According to r2SCAN+rVV10, Pb₄SBr₆ in Cm has a hole effective mass m_h* at 5° from [100] of 2.2 m0, a hole effective mass along the b axis of 4.2 m0 and a m* of holes at 5° from the normal to (001) of 12 m0. At the r2SCAN level, LaGaTeO₆ in P3̄1c (at 300 K) shows an a-axis κ_ph within one 100 nm crystallite of 5.4 W/mK, a lattice thermal conductivity κ_L of an individual 100 nm crystallite along the b axis of 5.4 W/mK and a lattice thermal conductivity along the c axis within a single 100 nm grain of 4.1 W/mK. At the r2SCAN level, intermetallic Y₅Ag₂In in I4/mcm shows a closest Ag–Ag contact distance of 3.01 Å, a d_NN(Y–Ag) of 3.07 Å and a d_NN(Y–In) of 3.33 Å. According to r2SCAN, the calcium cobalt rhodium silicide CaCo₂RhSi₂ in Imma has an average Bader charge of Ca of 1.38 e, an average Bader charge of Co of -0.54 e, an average Bader charge of Rh of -0.92 e and an average Bader charge of Si of 0.31 e. At the r2SCAN level, the 119Sn Mössbauer spectrum of intermetallic La₄Au₃Sn in Pmm2 shows a Sn isomer shift relative to CaSnO₃ or SnO₂ of 1.95 mm/s, a quadrupole splitting ΔE_Q of Sn of 0.62 mm/s, a V_zz at the Sn nucleus of -7.24 ×10²¹ V/m² and an asymmetry parameter of the electric field gradient at Sn of 0.50. At the r2SCAN level, the yttrium scandium silver carbide YSc₂AgC in P4/mmm (remark: metallic, and in good metals electrons carry most of the heat) shows a B/G of 1.58, a v_l of 5.87 km/s, a transverse speed of sound of 3.44 km/s, a v_m of 3.82 km/s, a T_D of 418 K and a minimal lattice thermal conductivity (k_min) of 0.96 W/mK. According to MACE-MPA-0 (machine-learned potential), Li9Mg2GeO3 in P-3m1 has a V/N of 13.8 Å3/atom. According to r2SCAN, the magnesium platinum antimonide Mg₈Pt₆Sb in R3̄ has a DOS at the Fermi level (SOC included) of 0.42 per eV per atom.